DFT results

With r²SCAN, we obtain for Sn4SeTe3 in C2/m a unit cell volume of 495.5 Å³ and a number of atoms in the cell of 16.

With r2SCAN+rVV10, we obtain for CuGaGe2P4 in Pc a volume of the unit cell (Z = 2) of 306.7 Å³.